Simulation summary

formula	space group	method	result
WNi	No. 51	GGA-PBEsol	unit cell volume (Z = 2) 51.65 Å³; volume per atom 12.91 Å³
TlMnSbCl6	No. 149	r2SCAN+U+rVV10	unit cell volume (Z = 1) 267.2 Å³
spinel MnFe2O4	-	r2SCAN+U	unit cell volume (Z = 8) 621.0 Å³
Nb15In	No. 221	GGA-PBEsol	unit cell volume (Z = 1) 283.0 Å³
AcGaO3	No. 221	HSE	unit cell volume (5 atoms) 60.85 Å³
Cr3C	No. 71	HSE	unit cell volume (8 atoms) 78.92 Å³
Zr3Rh2PdAlIn2	No. 38	r²SCAN	unit cell volume 333.1 Å³; number of atoms in the cell 18
Mg3SnP2Se2	No. 1	r2SCAN+rVV10	unit cell volume (80 atoms) 2034 Å³; volume per atom 25.42 Å³
CuAuInSn2	P3m1	HISS	unit cell volume 112.7 Å³; number of formula units Z 1
BaInAs	P3m1	r²SCAN	unit cell volume 99.21 Å³; number of atoms in the cell 3; volume per atom 33.07 Å³
PbO2	C2/m	r2SCAN+SOC	unit cell volume 263.9 Å³; number of formula units Z 6
CsY5Ni4Bi4Te2	No. 156	r2SCAN+rVV10	unit cell volume 421.3 Å³; number of formula units Z 1
K2In2O2TeS	No. 25	GGA-PBEsol	unit cell volume (Z = 1) 209.8 Å³; volume per atom 26.22 Å³
Hf3TiRh4Sb4	No. 215	r²SCAN	unit cell volume (12 atoms) 241.6 Å³; volume per atom 20.13 Å³
Mg2CdZnO4	No. 8	MACE-MPA-0 (machine-learned potential)	unit cell volume 213.3 Å³; number of formula units Z 2
La3AlO	Pm-3m	r2SCAN+rVV10	unit cell volume (Z = 1) 126.4 Å³
SiC3	No. 115	GGA-PBEsol	unit cell volume (4 atoms) 31.87 Å³; volume per atom 7.967 Å³
Zr3Fe2Cu	No. 65	PET-OMat-S (machine-learned potential)	unit cell volume (Z = 2) 196.4 Å³
La3SnO6	No. 148	HSE	unit cell volume (hexagonal axes) 1044 Å³; number of formula units Z 6
NbCu3	No. 194	GGA-PBEsol	unit cell volume 104.7 Å³; number of atoms in the cell 8
Sr2(O2)F2	No. 12	r2SCAN+rVV10	unit cell volume 177.5 Å³; number of formula units Z 2
Hg6Cd2SeS3Te4	No. 6	PET-OMat-S (machine-learned potential)	unit cell volume 513.9 Å³; number of atoms in the cell 16
Zr4Au3In	No. 123	SevenNet-0 (machine-learned potential)	unit cell volume 165.8 Å³; number of atoms in the cell 8; volume per atom 20.72 Å³
Cd5S2Te3	Imm2	r²SCAN	unit cell volume 617.9 Å³; number of formula units Z 2; volume per atom 30.89 Å³